Simulation summary

Ca6MgAg2 in Immm was studied in r²SCAN, where its states at the Fermi level per eV per atom of its element (Ca 3d) equals 0.75 and its states at the Fermi level per eV per atom of its element (Ag 4d) equals 0.026. Within r²SCAN, Hf$_{2}$CuAl in Amm2 is found to have a quadrupole coupling size (Al) of 10.1 MHz and a highest NQR line (Al) of 3.04 MHz. Ac$_{3}$Tc$_{2}$O$_{10}$ in C2/m was studied in r²SCAN, where its energy above hull equals 0.0 meV/atom, its cohesive energy equals 6.19 eV/atom, its density equals 8.13 g/cm³ and its formation energy with spin-orbit coupling equals -2.749 eV/atom. Hf5ZrGa2N2 in Amm2 was studied in PBEsol, where its formation energy equals -1.12 eV per atom.